First-principles data

| crystal | symmetry | system | method | remark | result |
|---|---|---|---|---|---|
| normal spinel MgIn₂S₄ | - | holes in the valence band | HSE06 + spin-orbit coupling | - | S (300 K, doping 1e+18 cm⁻³) 756 uV/K; S (300 K, doping 1e+19 cm⁻³) 559 uV/K; S (300 K, doping 1e+20 cm⁻³) 365 uV/K; S (300 K, doping 1e+21 cm⁻³) 184 uV/K |
| monoclinic Cu₂ZnIn₂S₅ | #8 | holes in the valence band | r²SCAN + spin-orbit coupling | The undoped crystal's own electrons and holes change the coefficient by 10 μV/K or more up to 10¹⁹ per cm³ at 600 K and up to 10²⁰ at 900 K, and the second set's often at heavier doping and lower temperature too. Those values, of which some even have their sign reversed, hang on the gap, and on giving electrons and holes the same relaxation time. r2SCAN usually makes a gap too narrow. HSE06 gives these bands a gap of 1.17 eV | S (300 K, doping 1e+18 cm⁻³) 527 uV/K; S (300 K, doping 1e+19 cm⁻³) 332 uV/K; S (300 K, doping 1e+20 cm⁻³) 139 uV/K; S (300 K, doping 1e+21 cm⁻³) 28 uV/K |
| tetragonal Ba₃Sn₂ | #96 | holes in the valence band | HSE06 + spin-orbit coupling | - | S (300 K, doping 1e+18 cm⁻³) 635 uV/K; S (300 K, doping 1e+19 cm⁻³) 437 uV/K; S (300 K, doping 1e+20 cm⁻³) 246 uV/K; S (300 K, doping 1e+21 cm⁻³) 75 uV/K |
| hexagonal RbZnBe₃F₉ | #188 | conduction-band electrons | r²SCAN + spin-orbit coupling | - | S (300 K, doping 1e+18 cm⁻³) -433 uV/K; S (300 K, doping 1e+19 cm⁻³) -239 uV/K; S (300 K, doping 1e+20 cm⁻³) -80 uV/K |
| tetragonal Sr₂AgCuSe₂F₂ | #115 | conduction-band electrons | r²SCAN + spin-orbit coupling | - | S (300 K, doping 1e+18 cm⁻³) -340 uV/K; S (300 K, doping 1e+19 cm⁻³) -158 uV/K; S (300 K, doping 1e+20 cm⁻³) -45 uV/K |
| ilmenite-type MgGeO3 | R-3 | electrons | HSE06 + spin-orbit coupling | - | S (300 K, doping 1e+18 cm⁻³) -358 uV/K; S (300 K, doping 1e+19 cm⁻³) -173 uV/K; S (300 K, doping 1e+20 cm⁻³) -50 uV/K |
| tetragonal Ba₂ZnN₂ | #139 | holes in the valence band | r²SCAN + spin-orbit coupling | The undoped crystal's own electrons and holes change the coefficient by 10 μV/K or more up to 10¹⁸ per cm³ at 600 K and up to 10¹⁹ at 900 K, and the second set's often at heavier doping and lower temperature too. Those values, of which some even have their sign reversed, hang on the gap, and on giving electrons and holes the same relaxation time. r2SCAN usually makes a gap too narrow. HSE06 gives these bands a gap of 1.21 eV | S (300 K, doping 1e+18 cm⁻³) 542 uV/K; S (300 K, doping 1e+19 cm⁻³) 350 uV/K; S (300 K, doping 1e+20 cm⁻³) 202 uV/K; S (300 K, doping 1e+21 cm⁻³) 99 uV/K |
| Sr3P14 | P21/c | holes | r²SCAN + spin-orbit coupling | - | S (300 K, doping 1e+18 cm⁻³) 684 uV/K; S (300 K, doping 1e+19 cm⁻³) 486 uV/K; S (300 K, doping 1e+20 cm⁻³) 291 uV/K; S (300 K, doping 1e+21 cm⁻³) 113 uV/K |